Computed values

## tantalum nitride (11-20) [P-62m]/cubic barium zirconate (100) stack
r²SCAN+rVV10 results
minimum distance across the interface d_min: 1.85 Å

## La2Cu4GaSi3 (space group P-4m2)
r²SCAN results
absorption cross section per unit volume of a small sphere in water from 400 to 700 nm: 16 μm²/μm³
absorption cross section per unit volume of a small sphere in water from 700 to 1350 nm: 8.0 μm²/μm³

## WRu4 (space group I4/m)
PBEsol results
electronic DOS in a window of about ±0.2 eV centered on the Fermi energy: 1.021 states/eV per atom
G_VRH: 174.4 GPa
VRH-averaged elastic modulus E: 446.0 GPa
elastic tensor component C11: 533.2 GPa
elastic tensor component C12: 217.1 GPa
elastic tensor component C13: 258.3 GPa

## NbIrSi (space group F-43m)
r²SCAN results
remark: doubtful
hole conductivity effective mass (directional harmonic mean): 0.672 m₀

## Ru4Al3Si (space group P4/mmm)
r²SCAN results
mean atomic volume: 13.0 Å³ per atom

## Ti4NbIn3 (space group I4/mmm)
r²SCAN results
mean atomic volume: 18.4 Å³ per atom

## V2NiIr9 (space group P4/mmm)
r²SCAN results
largest local spin moment inside an integration sphere: 0.51 μB

## CuMnVSe4 (space group Imma)
r²SCAN+rVV10 results
mass density: 5.79 g/cm³
signed distance to the hull of all other phases (positive above): 2 meV/atom
cohesive energy (E_coh): 4.07 eV/atom
electronic density of states at the Fermi level N(EF): 0.34 per eV per atom

## CsNaH2 (space group P4/nmm)
r²SCAN shifted to the HSE06 gap results
static index of refraction (electronic only): 1.69
ε∞: 2.84
refractive index at 589 nm: 1.74
Δn (long-wavelength limit): 0.014
589 nm birefringence: 0.018
Abbe number Vd: 18

## W3Mo (space group Cmmm), constrained to the W3Cr lattice
PBEsol results
lowest optical phonon frequency at Γ (imaginary shown as negative): 107.2 cm^-1

## Cr3Co4Si (space group I4/mmm)
PBEsol+DMFT results
calculated bandgap: 0.00 eV

## Mg3Ru2 (space group P4132)
r²SCAN results
CIELAB lightness L*: 81
a*: -1
b*: -1
chroma C*: 1

## CuPd2F6 (space group P42/mnm)
r²SCAN+U results
minimum Cu–F interatomic distance: 1.92 Å
minimum Pd–F interatomic distance: 2.12 Å

## Sr2MgIn8 (space group P4/mmm)
r²SCAN results
unscreened plasma frequency: 5.36 eV
root mean square (RMS) electron velocity on the Fermi surface: 8.51 ×10⁵ m/s
figure of merit ρ0λ: 15.4 ×10⁻¹⁶ Ω m²
plasma frequency along the direction where it is lowest: 5.34 eV
plasma frequency along the direction where it is highest: 5.39 eV
figure of merit ρλ along the optimal transport axis: 14.5 ×10⁻¹⁶ Ω m²

## AsTeS glass (atomic ratio As:Te:S = 35:53:12)
r²SCAN+rVV10 results
remark: a learned potential made the glass; its conductivities tend to be high
Cahill-Pohl minimum thermal conductivity at 300 K: 0.25 W m⁻¹ K⁻¹
glass-limit thermal conductivity from Cahill's formula for T ≫ ΘD: 0.25 W m⁻¹ K⁻¹
P-wave velocity VP: 2.23 km s⁻¹
S-wave velocity: 1.17 km s⁻¹

## LaMg5Ni (space group Cmcm)
r²SCAN results
absorption cross section per unit volume of a small sphere in water from 400 to 700 nm: 16 μm²/μm³
absorption cross section per unit volume of a small sphere in water from 700 to 1350 nm: 3.7 μm²/μm³